First-principles data

the Bethe-Salpeter equation (on r2SCAN's bands) predicts that SrO2 in No. 205 (gap: G0W0) has a lowest singlet exciton binding energy from the Bethe–Salpeter equation of 2.415 eV, an energy offset ΔE of the lowest optically bright exciton from the lowest singlet state of 30 meV, a splitting between the lowest singlet and the first non-dark singlet of 0.000 meV, a total oscillator strength f_tot of the first bright exciton of 0.25 per nm³, a lowest bright exciton oscillator strength for optimally polarised light of 0.3 per nm³ and an exciton singlet–triplet splitting of 1015.3 meV.
the Bethe-Salpeter equation (on r2SCAN's bands) gives BPH4 in No. 38 a lowest singlet exciton binding energy from the Bethe–Salpeter equation of 1.092 eV, an energy offset ΔE of the lowest optically bright exciton from the lowest singlet state of 0.000 meV, a splitting between the lowest singlet and the first non-dark singlet of 0.000 meV, a total oscillator strength f_tot of the first bright exciton of 11.72 per nm³, a lowest bright exciton oscillator strength for optimally polarised light of 35.2 per nm³ and an exciton singlet–triplet splitting of 304.5 meV.